| Formula | Space group | Method | Result |
|---|---|---|---|
| Al1 Au1 Sc1 | P6̄2m, no. 189 | r²SCAN | small-sphere absorption in water over the 400–700 nm range 17 μm²/μm³; small-sphere absorption in water over the 700–1350 nm range 4.6 μm²/μm³ |
| La2MnNiSi4 | Amm2 | r²SCAN | DOS at EF 0.42 per eV per atom |